{"compound": "Cs2CuNi3F12", "space_group": "R-3m", "method": "r²SCAN+U", "calculated band gap [eV]": 0.00}